Calculated properties

compound	space group	case	method	remark	result
LaV$_{x}$Fe$_{1-x}$O$_{3}$ (x = 0.75)	P2$_{1}$/c	random alloy	r2SCAN+U	-	enthalpy of mixing 7.5 meV per atom; solid-solution interaction parameter W 0.199 eV per shared site; crystal density 6.51 g cm⁻³; excess volume relative to Vegard's law 0.3 %
(Y$_{x}$Ca$_{1-x}$)$_{2}$Ru$_{2}$O$_{7}$ (x = 0.625)	Fd$\bar{3}$m	random alloy	r²SCAN	-	enthalpy of mixing -23.0 meV per atom; solid-solution interaction parameter W -0.540 eV per shared site; crystal density 5.76 g cm⁻³; excess volume relative to Vegard's law 0.0 %
Zn$_{x}$Cd$_{1-x}$S (x = 0.745)	F$\bar{4}$3m	random alloy	r²SCAN	-	enthalpy of mixing 13.4 meV per atom; solid-solution interaction parameter W 0.141 eV per shared site; crystal density 4.34 g cm⁻³; excess volume relative to Vegard's law -0.2 %
Ge$_{x}$Fe$_{1-x}$Se$_{2}$ (x = 0.625)	I$\bar{4}$2d	random alloy	r2SCAN+rVV10	-	enthalpy of mixing 42.5 meV per atom; solid-solution interaction parameter W 0.543 eV per shared site; crystal density 4.93 g cm⁻³; excess volume relative to Vegard's law 0.2 %
Ni$_{x}$Zn$_{1-x}$Pt (x = 0.25)	P4/mmm	random alloy	r²SCAN	-	enthalpy of mixing 8.9 meV per atom; solid-solution interaction parameter W 0.095 eV per shared site; net spin magnetic moment per atom 0.14 μ_B/atom; crystal density 15.45 g cm⁻³; excess volume relative to Vegard's law 0.1 %
Pt$_{1.5}$Sc$_{1.5}$In	Pm	random alloy	r²SCAN	The cell didn't keep the structure that is given, since its atoms moved up to 3.9 Å from their sites and it was strained by 8%, so its values are those of a distorted form	enthalpy of mixing -465.8 meV per atom; solid-solution interaction parameter W -2.484 eV per shared site; net spin magnetic moment per atom 0.00 μ_B/atom; crystal density 9.87 g cm⁻³; excess volume relative to Vegard's law 3.7 %